Calculated properties

Q: What does r2SCAN give for BaNiAlSi2 (space group P4/nmm)?
A: The atomic volume is 20.3 Å^3/atom.

Q: What does r2SCAN give for Al2K24P6Sb6Si2Te (space group P-3, trigonal)?
A: The atomic volume is 36.3 Å^3/atom.